amorphous SiCaOxNy (Si:Ca = 69:31, O:N = 48:52) / r2SCAN+rVV10 (remark: a learned potential made the glass) / Cahill-Pohl minimum thermal conductivity at 300 K: 1.2 W/(m K) / Cahill-Pohl minimum thermal conductivity at high temperature: 1.5 W/(m K) / longitudinal speed of sound: 7.14 km/s / transverse speed of sound: 3.99 km/s
amorphous Al51Ti49 oxide / r2SCAN+rVV10 (remark: a learned potential made the glass) / Cahill-Pohl minimum thermal conductivity at 300 K: 1.3 W/(m K) / Cahill-Pohl minimum thermal conductivity at high temperature: 1.7 W/(m K) / longitudinal speed of sound: 7.37 km/s / transverse speed of sound: 3.94 km/s
amorphous Ta59Y35Ti6 oxide / r2SCAN+rVV10 (remark: a learned potential made the glass) / Cahill-Pohl minimum thermal conductivity at 300 K: 0.83 W/(m K) / Cahill-Pohl minimum thermal conductivity at high temperature: 0.91 W/(m K) / longitudinal speed of sound: 4.54 km/s / transverse speed of sound: 2.30 km/s
amorphous Al0.5Ge0.5O1.75 / r2SCAN+rVV10 (remark: a learned potential made the glass) / Cahill-Pohl minimum thermal conductivity at 300 K: 1.1 W/(m K) / Cahill-Pohl minimum thermal conductivity at high temperature: 1.2 W/(m K) / longitudinal speed of sound: 5.53 km/s / transverse speed of sound: 3.14 km/s
amorphous Si43Y26Zr24B7 oxide / r2SCAN+rVV10 (remark: a learned potential made the glass) / Cahill-Pohl minimum thermal conductivity at 300 K: 1.0 W/(m K) / Cahill-Pohl minimum thermal conductivity at high temperature: 1.2 W/(m K) / longitudinal speed of sound: 5.62 km/s / transverse speed of sound: 3.03 km/s
amorphous Al0.79La0.16Ti0.05O1.525 / r2SCAN+rVV10 (remark: a learned potential made the glass) / Cahill-Pohl minimum thermal conductivity at 300 K: 1.2 W/(m K) / Cahill-Pohl minimum thermal conductivity at high temperature: 1.5 W/(m K) / longitudinal speed of sound: 6.65 km/s / transverse speed of sound: 3.55 km/s
amorphous Ge5Se85Te10 / r2SCAN+rVV10 (remark: a learned potential made the glass; its conductivities tend to be high) / Cahill-Pohl minimum thermal conductivity at 300 K: 0.23 W/(m K) / Cahill-Pohl minimum thermal conductivity at high temperature: 0.23 W/(m K) / longitudinal speed of sound: 2.00 km/s / transverse speed of sound: 1.05 km/s
amorphous Si–C–N–H (30 at.% Si, 34 at.% C, 19 at.% N and 17 at.% H, density 2.119 g/cm³) / r2SCAN+rVV10 (remark: a learned potential made the glass) / Cahill-Pohl minimum thermal conductivity at 300 K: 1.4 W/(m K) / Cahill-Pohl minimum thermal conductivity at high temperature: 1.9 W/(m K) / longitudinal speed of sound: 8.29 km/s / transverse speed of sound: 4.88 km/s
a-Bi-Ta-Zr-O (cation ratio Bi:Ta:Zr = 39:37:24) / r2SCAN+rVV10 (remark: a learned potential made the glass) / Cahill-Pohl minimum thermal conductivity at 300 K: 0.68 W/(m K) / Cahill-Pohl minimum thermal conductivity at high temperature: 0.72 W/(m K) / longitudinal speed of sound: 3.73 km/s / transverse speed of sound: 1.99 km/s
amorphous Nb0.47Bi0.24La0.15Zn0.14O1.9 / r2SCAN+rVV10 (remark: a learned potential made the glass) / Cahill-Pohl minimum thermal conductivity at 300 K: 0.72 W/(m K) / Cahill-Pohl minimum thermal conductivity at high temperature: 0.78 W/(m K) / longitudinal speed of sound: 4.05 km/s / transverse speed of sound: 2.10 km/s
amorphous Si–N–H (35 at.% Si, 40 at.% N and 25 at.% H, density 2.062 g/cm³) / r2SCAN+rVV10 (remark: a learned potential made the glass) / Cahill-Pohl minimum thermal conductivity at 300 K: 1.3 W/(m K) / Cahill-Pohl minimum thermal conductivity at high temperature: 1.6 W/(m K) / longitudinal speed of sound: 7.20 km/s / transverse speed of sound: 4.33 km/s
amorphous Ta0.71Ti0.17Ge0.12O2.355 / r2SCAN+rVV10 (remark: a learned potential made the glass) / Cahill-Pohl minimum thermal conductivity at 300 K: 0.77 W/(m K) / Cahill-Pohl minimum thermal conductivity at high temperature: 0.83 W/(m K) / longitudinal speed of sound: 4.07 km/s / transverse speed of sound: 2.29 km/s